hexagonal LaGa2 (P6/mmm)
functional: PET-OMat-S (machine-learned potential)
unit cell volume: 72.44 Å³
number of formula units Z: 1
volume per atom: 24.15 Å³

L11 CuPt (R-3m)
functional: PBE
unit cell volume (hexagonal axes, Z = 3): 84.05 Å³

rhombohedral Lu3GaO6 (R-3)
functional: r²SCAN
unit cell volume (hexagonal axes): 765.6 Å³
number of atoms in the cell: 60

monoclinic Si4CSn3 (Pm)
functional: PBEsol
unit cell volume: 172.7 Å³
number of formula units Z: 1

RbZn2AsTe (P3m1)
functional: HSE06
unit cell volume: 141.0 Å³
number of formula units Z: 1
volume per atom: 28.19 Å³

BiMoO3 (P-1)
functional: r²SCAN+rVV10
unit cell volume (80 atoms): 1195 Å³
volume per atom: 14.94 Å³

tetragonal SCl3F3 (I-4)
functional: r²SCAN+D4
unit cell volume (Z = 8): 1397 Å³

NaRhAs (P213)
functional: r²SCAN
unit cell volume (Z = 4): 262.0 Å³

rhombohedral ScLuO3 (R32)
functional: r²SCAN
unit cell volume (hexagonal axes, Z = 6): 382.2 Å³

Rb2AsBr5 (I4mm)
functional: r²SCAN+rVV10
unit cell volume (16 atoms): 563.0 Å³

PdSi (Fm-3m)
functional: PW91
unit cell volume: 130.9 Å³
number of formula units Z: 4
volume per atom: 16.36 Å³

orthorhombic GeSi5C6 (C222)
functional: LDA
unit cell volume: 248.9 Å³
number of atoms in the cell: 24
volume per atom: 10.37 Å³